DFT results

* LiRh2Ga (Fm-3m): PBEsol volume of the unit cell 201.8 Å³, number of formula units Z 4
* tetragonal Sr2Zn3GaSn4 (#115): PBEsol conventional cell volume (10 atoms) 242.4 Å³, volume per atom 24.24 Å³
* tetragonal Ag2CdGeTe4 (#121): LDA cell volume (16 atoms) 494.2 Å³
* tetragonal Au4Cd2Sn3BiSb2 (#121): MS1 unit-cell volume 589.4 Å³, number of atoms in the cell 24
* orthorhombic BaSr4La (#38): HSE06 conventional cell volume 649.6 Å³, number of formula units Z 2
* tetragonal Ba2TiTaO6 (#123): PBEsol volume of the unit cell 131.3 Å³, number of atoms in the cell 10
* ZnBe4Te5 (R3m): r2SCAN conventional cell volume (hexagonal axes) 714.3 Å³, number of formula units Z 3
* monoclinic Cu4SeSO10 (#8): PBE unit-cell volume (Z = 2) 417.1 Å³